DFT results

KBa2LaF8 [I-4m2] by r²SCAN → mean Bader basin volume (K) 18.8 Å³, mean Bader basin volume (Ba) 24.1 Å³, mean Bader basin volume (La) 18.3 Å³, mean Bader basin volume (F) 16.2 Å³